Computed values

Sr$_{3}$CoC$_{7}$ [Cmcm, orthorhombic]; DFT (PBE) (remark: another spin order may be lower); magnetic moment: 1.28 μB/formula unit
Fe2OTe [R-3m]; DFT (PBE) (remark: not the ground state); total magnetic moment: 6.16 μB per formula unit
Li$_{5}$MoO$_{5}$ [C2/m, monoclinic]; r2SCAN+U; total magnetic moment: 0.00 μB per formula unit
SrPd$_{5}$ [P6/mmm, hexagonal]; r2SCAN meta-GGA; net moment: 0.00 μB/formula unit
Co$_{2}$(SeO$_{3}$)(TeO$_{3}$) [R$\bar{3}$, rhombohedral]; r2SCAN+U+rVV10; net magnetic moment: 0.00 μB/formula unit
VCoP$_{2}$S$_{6}$ [C2, monoclinic]; rVV10; net moment: 0.00 μB/formula unit
K$_{2}$Zn$_{2}$CrSe$_{4}$ [C2/m, monoclinic]; r2SCAN+rVV10; total magnetic moment: 0.00 μB per formula unit
monoclinic Ca₂CoWO₆ (calcium cobalt tungsten oxide) [C2/m]; r2SCAN+U; magnetic moment: 0.00 μB/formula unit
EuPd6Bi [Cmmm]; DFT (PBEsol) (remark: another spin order may be lower); magnetic moment: 6.54 μB/formula unit
Na$_{2}$AgP [Cmcm, orthorhombic]; r2SCAN meta-GGA; net moment per formula unit: 0.00 μB
BaMgZnN$_{2}$ [P$\bar{3}$m1, trigonal]; r2SCAN meta-GGA; magnetic moment: 0.00 μB/formula unit
cubic perovskite TlMnCl$_{3}$ [Pm$\bar{3}$m, cubic]; DFT (PBEsol) (remark: in its own antiferromagnetic order); total spin moment: 0.00 μB/formula unit